DFT results

Compound	Symmetry	Method	Result
orthorhombic Sn2YCa	No. 26	r2SCAN meta-GGA	states at the Fermi level per eV per atom of its element (Ca 3d) 0.53; states at the Fermi level per eV per atom of its element (Y 4d) 1.11; states at the Fermi level per eV per atom of its element (Sn 5s) 0.023; states at the Fermi level per eV per atom of its element (Sn 5p) 0.36
monoclinic Bi2TeSI2	No. 6	r2SCAN+rVV10	calculated least direct gap with spin-orbit coupling 0.83 eV
orthorhombic MgSr2SbAs	No. 36	AK13	mean electronic relative permittivity 6.886; long-wavelength refractive index (mean over directions) 2.624
tetragonal Ru5VNb4	No. 123	r2SCAN meta-GGA	electrons per atom (filled shells, Nb 4d) 4.1; band centre from the Fermi level (filled shells, Nb 4d) -3.00 eV; electrons per atom (filled shells, V 3d) 3.7; band centre from the Fermi level (filled shells, V 3d) -2.91 eV; electrons per atom (filled shells, Ru 4d) 7.3; band centre from the Fermi level (filled shells, Ru 4d) -3.14 eV
orthorhombic CdBaO2	No. 62	DFT (PBEsol)	lowest optical phonon at the zone centre (negative if imaginary) 49.44 cm⁻¹
Ca3Mg5Ag	P-62m	r2SCAN meta-GGA	unscreened plasma energy of free electrons 5.27 eV; least unscreened plasma energy over polarisations 5.12 eV; lowest plasmon 9.85 eV; plasmonic quality −ε1/ε2 at 633 nm 1.3; sunlight absorbed by an opaque piece 20 %; daylight through a 10 nm film 42 %
EuV2O6(IO3)	Pbcm	r2SCAN meta-GGA	formation energy -2.10 eV/atom
monoclinic BiSb3SeTe5	No. 6	r2SCAN+D3(BJ)	lowest optical phonon at the zone centre (negative if imaginary) 37.52 cm⁻¹